Calculated properties

GdCdGa (space group P-62m) | DFT (r2SCAN) | energy above hull 0.0 meV/atom | cohesive energy 3.21 eV/atom | states at Fermi level 0.12 per eV per atom | unenhanced Sommerfeld coefficient 0.84 mJ/(mol K²) | density 8.36 g/cm³
UCoAl (space group P-62m) | DFT (r2SCAN) | energy above hull 69 meV/atom | cohesive energy 4.88 eV/atom | states at Fermi level 0.80 per eV per atom | unenhanced Sommerfeld coefficient 5.67 mJ/(mol K²) | density 10.68 g/cm³ | formation energy with spin-orbit coupling -0.336 eV/atom [experimental value: Sommerfeld coefficient 65.1 mJ/(mol K²) (Fe2P type, specific heat)]
CsAmS2 (space group R-3m) | r²SCAN+rVV10 | energy above hull 0.0 meV/atom | cohesive energy 4.27 eV/atom | states at Fermi level 0.58 per eV per atom | unenhanced Sommerfeld coefficient 5.52 mJ/(mol K²) | density 6.08 g/cm³ | formation energy with spin-orbit coupling -1.919 eV/atom
CaGa4Al2 (space group Cmcm) | DFT (r2SCAN) | energy above hull 44 meV/atom | cohesive energy 3.20 eV/atom | states at Fermi level 0.30 per eV per atom | unenhanced Sommerfeld coefficient 4.90 mJ/(mol K²) | density 4.46 g/cm³
Ni4Pt7 (space group P-1), (010) in-plane biaxial strain of -1% | PBEsol+DMFT | electronic heat capacity coefficient γ 78.18 mJ/(mol K²)
AuPSr (space group P-6m2) | PET-OMAD-S (machine-learned potential) | entropy at 298.15 K 119.31 J/(mol K)
w-BN (space group P63mc) | DFT (r2SCAN) | isochoric heat capacity (50 K) 0.0 J/(mol K) | isochoric heat capacity (100 K) 0.8 J/(mol K) | isochoric heat capacity (200 K) 6.6 J/(mol K) | isochoric heat capacity (298 K) 15.8 J/(mol K) | isochoric heat capacity (600 K) 35.4 J/(mol K) | isochoric heat capacity (1000 K) 43.8 J/(mol K) [experimental value: heat capacity 16.45 J/(mol K) (w-BN, wurtzite, 298.15 K, adiabatic calorimetry)]
CuPdTi6 (space group Pm-3) | DFT (r2SCAN) | lowest optical phonon at the zone centre (negative if imaginary) 141.3 cm⁻¹ | mean linear thermal expansion coefficient at 300 K 9.600 10⁻⁶/K | mean Grüneisen parameter at 300 K 1.552 | heat capacity at constant pressure at 300 K 196.00 J/(mol K) | entropy at 298.15 K 252.08 J/(mol K)
Bi2Cl7Tl (space group P-1) | r²SCAN+rVV10 | vibrational entropy (50 K) 96 J/(mol K) | vibrational entropy (100 K) 202 J/(mol K) | vibrational entropy (200 K) 348 J/(mol K) | vibrational entropy (298 K) 442 J/(mol K) | vibrational entropy (600 K) 613 J/(mol K) | vibrational entropy (1000 K) 739 J/(mol K)
A15 Nb3Si (space group Pm-3n) | DFT (r2SCAN) | energy above hull 85 meV/atom | cohesive energy 6.40 eV/atom | states at Fermi level 1.30 per eV per atom | unenhanced Sommerfeld coefficient 12.28 mJ/(mol K²) | density 7.69 g/cm³ [experimental value: Sommerfeld coefficient 24 mJ/(mol K²) (A15); Nb3Si (hexagonal): density 7.8 g/cm³]
Na2O3Ti (space group C2/c) | DFT (r2SCAN) | vibrational entropy (50 K) 5.4 J/(mol K) | vibrational entropy (100 K) 24.6 J/(mol K) | vibrational entropy (200 K) 73.8 J/(mol K) | vibrational entropy (298 K) 115.8 J/(mol K) | vibrational entropy (600 K) 207.0 J/(mol K) | vibrational entropy (1000 K) 280.2 J/(mol K) [experimental value: Na2O3Ti (phase not stated): standard entropy 121.67 J/(mol K) (298 K)]
Ag2Si2Sr (space group I4/mmm) | DFT (r2SCAN) | density at 300 K 5.81 g/cm³ | static bulk modulus 77 GPa | bulk modulus at 0 K 75 GPa | bulk modulus at 300 K 72 GPa | heat capacity at constant pressure at 300 K 121.5 J/(mol K) | specific heat at 300 K 0.338 J/(g K) [experimental value: density 5.94 g/cm³ (ThCr2Si2 type, X-ray density, X-ray diffraction)]
GePRh2 (space group P21/c) | DFT (r2SCAN) | energy above hull 0.0 meV/atom | cohesive energy 5.25 eV/atom | states at Fermi level 0.15 per eV per atom | unenhanced Sommerfeld coefficient 1.40 mJ/(mol K²) | density 8.90 g/cm³
As2Ru2Y (space group I4/mmm) | DFT (r2SCAN) | energy above hull 75 meV/atom | cohesive energy 5.28 eV/atom | states at Fermi level 0.41 per eV per atom | unenhanced Sommerfeld coefficient 4.80 mJ/(mol K²) | density 8.39 g/cm³
CoRh3Sc2Sn2 (space group Fmmm) | PBEsol+DMFT | electronic heat capacity coefficient γ 13.432 mJ/(mol K²)
VRuPtAu (space group Pmmm), +3% biaxial strain in the (100) plane | PBEsol+DMFT | electronic heat capacity coefficient γ 19.184 mJ/(mol K²)
Co7Nb2 (space group C2/m), (100) in-plane biaxial strain of -1.6% | PBEsol+DMFT | electronic heat capacity coefficient γ 57.852 mJ/(mol K²)
NbNiAs (space group P-62m) | PBEsol+DMFT | electronic heat capacity coefficient γ 4.755 mJ/(mol K²)
kappa-FeHf9W4 | DFT (r2SCAN) | energy above hull 45 meV/atom | cohesive energy 6.75 eV/atom | states at Fermi level 0.93 per eV per atom | unenhanced Sommerfeld coefficient 30.7 mJ/(mol K²) | density 14.46 g/cm³ | formation energy with spin-orbit coupling -0.054 eV/atom
Co5In11Ni2 (space group P1), double counting: fixed, bands: pbesol, kelvin: 600 | PBEsol+DMFT at 600 K with a fixed double counting | magnetic ions' share of the states at the poorer edge of the gap by DMFT, taken as 0 if there is no gap or a wide band sets it 0.00 % | electronic heat capacity coefficient by DMFT 79 mJ/(mol K²)
C3W2Zr2 (space group C2/m) | DFT (r2SCAN) | energy above hull 37 meV/atom | cohesive energy 7.75 eV/atom | states at Fermi level 0.38 per eV per atom | unenhanced Sommerfeld coefficient 6.37 mJ/(mol K²) | density 10.59 g/cm³ | formation energy with spin-orbit coupling -0.576 eV/atom
Ta4CoRh (space group P4/mcc) | DFT (r2SCAN) | energy above hull 55 meV/atom | cohesive energy 7.26 eV/atom | states at Fermi level 0.67 per eV per atom | unenhanced Sommerfeld coefficient 9.42 mJ/(mol K²) | density 15.19 g/cm³ | formation energy with spin-orbit coupling -0.267 eV/atom
Al2Cu4Ni (space group R-3m) | PBEsol+DMFT | electronic heat capacity coefficient γ 5.803 mJ/(mol K²)
ordered Y2Te0.5Se2.5 (space group C2/m) | r²SCAN+rVV10 | vibrational entropy (50 K) 27.5 J/(mol K) | vibrational entropy (100 K) 76.5 J/(mol K) | vibrational entropy (200 K) 149.5 J/(mol K) | vibrational entropy (298 K) 196.5 J/(mol K) | vibrational entropy (600 K) 282.0 J/(mol K) | vibrational entropy (1000 K) 345.0 J/(mol K)